Calculated properties

- Ti3Au deposited on zinc oxide (10-10): r2SCAN with HSE06 band edges (remark: this method failed its lab check) Φ_Bn -0.15 eV, Φ_Bp 2.65 eV
- film of Fm-3m lanthanum monoselenide (100) on Fm-3m zirconia (111): r2SCAN+rVV10 with HSE06 band edges (remark: this method failed a lab check: a barrier's change between two metals on one substrate) Φ_Bn 0.23 eV, Φ_Bp 4.77 eV
- film of P6222 tantalum digermanide (10-10) on F-43m aluminum phosphide (110): r2SCAN+rVV10 with HSE06 band edges (remark: this method failed a lab check: a barrier's change between two metals on one substrate) Φ_Bn 0.70 eV, Φ_Bp 1.57 eV
- film of Fm-3m gold (111) on Fm-3m potassium telluride (111): r2SCAN+rVV10 with HSE06 band edges (remark: this method failed a lab check: a barrier's change between two metals on one substrate) Φ_Bn 1.19 eV, Φ_Bp 1.60 eV
- film of nickel (001) on zinc fluoride (100) (rutile structure): r2SCAN+rVV10 with HSE06 band edges Φ_Bn 1.76 eV
- film of I4/mcm Nb5Ge3 (211) on Fm-3m calcium fluoride (111): r2SCAN+rVV10 with HSE06 band edges (remark: this method failed a lab check: a barrier's change between two metals on one substrate) Φ_Bn 3.07 eV, Φ_Bp 6.42 eV
- film of Fm-3m copper (111) on C2/m gallium oxide (100): r2SCAN+rVV10 with HSE06 band edges (remark: this method failed a lab check: a barrier's change between two metals on one substrate) Φ_Bn 0.560 eV, Φ_Bp 3.61 eV [experiment: Cu on Ga2O3 (β): Schottky barrier for electrons = 0.98 eV (6e+16 carriers per cm³, n-type, plain Schottky diode, ideality factor 1.05, I-V)]
- film of I4/mmm titanium trialuminide (112) on I4/mmm bismuth oxyselenide (112): r2SCAN+rVV10 with HSE06 band edges (remark: this method failed a lab check: a barrier's change between two metals on one substrate) Φ_Bn -0.547 eV, Φ_Bp 1.50 eV
- VPd2 deposited on gallium nitride (0001): r2SCAN with HSE06 band edges (remark: this method failed its lab check) Φ_Bn 1.09 eV, Φ_Bp 2.06 eV
- titanium monosilicide deposited on N-terminated diamond (111): r2SCAN with HSE06 band edges (remark: this method failed its lab check) Φ_Bn 1.76 eV, Φ_Bp 3.54 eV
- vanadium disilicide deposited on silicon (001), with P segregation: r2SCAN with HSE06 band edges (remark: this method failed its lab check) Φ_Bn 0.60 eV, Φ_Bp 0.52 eV
- film of P63/mmc palladium monotelluride (10-10) on R-3m RbTmS2 (10-14): r2SCAN+rVV10 with HSE06 band edges (remark: this method failed a lab check: a barrier's change between two metals on one substrate; 4f levels left out) Φ_Bn 2.40 eV, Φ_Bp 0.79 eV
- amorphous La0.7B0.3O1.5 on Si: r2SCAN with hybrid band edges (remark: a learned potential made the glass; this method failed its lab check) ΔE_c (La0.7B0.3O1.5 minus Si) 2.411 eV, ΔE_v (barrier for holes from Si into La0.7B0.3O1.5) 2.474 eV
- film of Fm-3m gold (111) on P2/c nickel tungstate (010): r2SCAN+rVV10 with HSE06 band edges (remark: this method failed a lab check: a barrier's change between two metals on one substrate) Φ_Bn 1.44 eV, Φ_Bp 2.44 eV
- rhodium deposited on AlGaN2 (0001): r2SCAN with HSE06 band edges (remark: this method failed its lab check) Φ_Bn 2.54 eV, Φ_Bp 1.64 eV
- Fm-3m Ir(100) on P42/mnm FeGa3(001): r2SCAN+rVV10 with HSE06 band edges (remark: this method failed a lab check: a barrier's change between two metals on one substrate) Φ_Bn 0.58 eV, Φ_Bp 0.34 eV
- molybdenum disilicide deposited on boron arsenide (001): r2SCAN with HSE06 band edges (remark: this method failed a lab check: a barrier's change between two contacts on one III–V crystal; this method failed a lab check: a barrier's change between two nitrides or other such compounds on Si or Ge) Φ_Bn 1.58 eV, Φ_Bp 0.179 eV
- film of Pm-3m TmTl (110) on Ia-3 indium oxide (110): r2SCAN+rVV10 with HSE06 band edges (remark: this method failed a lab check: a barrier's change between two metals on one substrate; 4f levels left out) Φ_Bn -0.500 eV, Φ_Bp 3.10 eV
- film of antimony (0001) on germanium dioxide (110) (rutile structure): r2SCAN+rVV10 with HSE06 band edges Φ_Bn 0.07 eV
- Pt3Ga deposited on germanium (001): r2SCAN with HSE06 band edges (remark: this method failed its lab check) Φ_Bn 0.55 eV, Φ_Bp 0.10 eV
- film of Fm-3m tantalum nitride (100) on Pmn21 copper zinc silicon sulfide (110): r2SCAN+rVV10 with HSE06 band edges (remark: this method failed a lab check: a barrier's change between two metals on one substrate) Φ_Bn 0.996 eV, Φ_Bp 1.70 eV
- film of I4/mcm ditantalum boride (101) on R-3m boron (10-11): r2SCAN+rVV10 with HSE06 band edges (remark: this method failed a lab check: a barrier's change between two metals on one substrate) Φ_Bn 1.15 eV, Φ_Bp 0.905 eV
- Pm-3m CoGa(111) on P63/mmc BN(0001): r2SCAN+rVV10 with HSE06 band edges (remark: this method failed a lab check: a barrier's change between two metals on one substrate) Φ_Bn 2.32 eV, Φ_Bp 3.20 eV
- film of niobium (110) on lead fluoride (110) (fluorite structure): r2SCAN+rVV10 with HSE06 band edges Φ_Bn 1.95 eV
- film of Fm-3m palladium (100) on Pcca BiGaO3 (100), fit 3: r2SCAN+rVV10 with HSE06 band edges (remark: this method failed a lab check: a barrier's change between two metals on one substrate) Φ_Bn 0.944 eV, Φ_Bp 2.00 eV
- film of Pnnm chromium tetraboride (100) on Pnnm ruthenium diantimonide (010): r2SCAN+rVV10 with HSE06 band edges (remark: this method failed a lab check: a barrier's change between two metals on one substrate) Φ_Bn -0.08 eV, Φ_Bp 0.60 eV
- P21212 Pd7Se4(100) on P63mc GaN(11-20): r2SCAN+rVV10 with HSE06 band edges (remark: this method failed a lab check: a barrier's change between two metals on one substrate) Φ_Bn 1.58 eV, Φ_Bp 1.62 eV
- film of Pbcn ditungsten carbide (010) on P-31m calcium metaantimonate (11-20), fit 2: r2SCAN+rVV10 with HSE06 band edges (remark: this method failed a lab check: a barrier's change between two metals on one substrate) Φ_Bn 0.389 eV, Φ_Bp 4.42 eV
- P21/c MoO2(100) on P-62m CaP(10-10), fit 2: r2SCAN+rVV10 with HSE06 band edges (remark: this method failed a lab check: a barrier's change between two metals on one substrate) Φ_Bn 0.883 eV, Φ_Bp 0.143 eV
- film of Fm-3m zirconium nitride (100) on R-3c iron borate (10-14): r2SCAN+rVV10 with HSE06 band edges (remark: this method failed a lab check: a barrier's change between two metals on one substrate) Φ_Bn 1.02 eV, Φ_Bp 2.71 eV
- 1L zirconium trisulfide/tantalum nitride (110) interface: r2SCAN+rVV10 with HSE06 band edges (remark: the sheet didn't stay whole; this method failed a lab check: a barrier's change between two contacts, against spectra) Φ_Bn -0.426 eV, Φ_Bp 2.45 eV
- ZrCr2 deposited on zinc oxide (0001): r2SCAN with HSE06 band edges (remark: this method failed its lab check) Φ_Bn -1.31 eV, Φ_Bp 3.81 eV